Simulation summary

Crystal, Space group, Theory, C_V at 50 K [J/(mol K)], C_V at 100 K [J/(mol K)], C_V at 200 K [J/(mol K)], C_V at 298 K [J/(mol K)], C_V at 600 K [J/(mol K)], C_V at 1000 K [J/(mol K)], experimental value
ruthenium (Ru), No. 194, DFT (r2SCAN), 5.0, 15.2, 21.8, 23.5, 24.6, 24.8, "Ru (hexagonal, P63/mmc): heat capacity = 24.1 J/(mol K) (298 K)"
AgCuAl₂Te₄, No. 82, r2SCAN+rVV10, 81.6, 136.0, 176.0, 188.0, 196.8, 198.4, -
Ca₂MnSbO₆, No. 2, r2SCAN+U, 21, 75, 154, 194, 233, 243, -
Pr₄NS₃Cl₃, No. 186, DFT (r2SCAN), 85, 167, 231, 252, 268, 272, -